Simulation summary

We ran EAM (force field) on Cu2Ni4Pd in Cm and found that its conventional cell volume (Z = 2) is 164.9 Å³ and its volume per atom is 11.78 Å³.
We ran AM05 on Ga2AgAu2Y in No. 164 and found that its unit cell volume (Z = 1) is 110.2 Å³.
We ran r²SCAN on Y2O3 in No. 60 and found that its conventional cell volume is 282.0 Å³ and its number of atoms in the cell is 20.
We ran vdW-DF-cx on Sn2ZrS4Se2 in P3m1 and found that its unit cell volume (Z = 1) is 209.7 Å³.
When Mg2GeO4 in No. 74 is calculated with rigid-ion Morse (force field), the volume of the unit cell is 590.9 Å³, the number of formula units Z is 8 and the volume per atom is 10.55 Å³.
We ran r²SCAN on La2AsN in No. 123 and found that its cell volume (4 atoms) is 98.73 Å³ and its volume per atom is 24.68 Å³.
We ran HSE06 on ordered Mg0.6Hg0.2Zn0.2S in No. 160 and found that its cell volume (hexagonal axes) is 682.1 Å³, its number of atoms in the cell is 30 and its volume per atom is 22.74 Å³.
We ran PBEsol on ZnNaAs in No. 129 and found that its cell volume V is 119.7 Å³ and its number of formula units Z is 2.
When Ga3Ca2Si in No. 25 is calculated with r²SCAN+rVV10, the conventional cell volume is 131.6 Å³ and the number of atoms in the cell is 6.
We ran optB86b-vdW on Ga3AuBa in No. 107 and found that its volume of the unit cell is 225.7 Å³, its number of atoms in the cell is 10 and its volume per atom is 22.57 Å³.
We ran SevenNet-l3i5 (machine-learned potential) on Zn4CdMgS2Se4 in No. 1 and found that its volume of the unit cell (12 atoms) is 286.9 Å³.
When Hg4Mg6SeSTe8 in No. 6 is calculated with r²SCAN, the cell volume is 651.6 Å³ and the number of formula units Z is 1.
We ran PBEsol on ordered LaScHf0.5Zr0.5Pt2 in No. 21 and found that its cell volume is 447.9 Å³ and its number of atoms in the cell is 20.
We ran PBEsol on NbTi3N4 in No. 123 and found that its cell volume V (Z = 1) is 77.08 Å³ and its volume per atom is 9.635 Å³.
When PtCuRu2O8 in No. 71 is calculated with PET-OMat-S (machine-learned potential), the unit cell volume (24 atoms) is 257.0 Å³.
We ran r²SCAN+U on InMnYO5 in No. 8 and found that its unit-cell volume (Z = 16) is 1518 Å³.
We ran LDA on AlTi2YC in No. 123 and found that its volume of the unit cell is 81.96 Å³ and its number of atoms in the cell is 5.
We ran MACE-MPA-0 (machine-learned potential) on CaAgZn2Al in Imm2 and found that its cell volume V is 201.7 Å³ and its number of formula units Z is 2.
When WTl2Cl4Br2 in No. 12 is calculated with r²SCAN, the unit-cell volume is 504.5 Å³ and the number of atoms in the cell is 18.
We ran MACE-MPA-0 (machine-learned potential) on LaAuCuGa in R3m and found that its volume of the conventional unit cell (hexagonal axes) is 258.9 Å³ and its number of atoms in the cell is 12.
We ran r²SCAN+U on Rh2O3(II)-type Fe2O3 and found that its unit cell volume (Z = 4) is 197.2 Å³.
When InLiRb2F6 in No. 225 is calculated with PET-OMat-S (machine-learned potential), the volume of the conventional unit cell is 626.0 Å³ and the number of atoms in the cell is 40.
When Fe3AlO6 in R-3 is calculated with r²SCAN, the unit-cell volume (hexagonal axes, Z = 6) is 579.0 Å³ and the volume per atom is 9.650 Å³.
We ran r²SCAN+rVV10 on orthorhombic InAgSe2 and found that its unit-cell volume is 442.3 Å³ and its number of atoms in the cell is 16.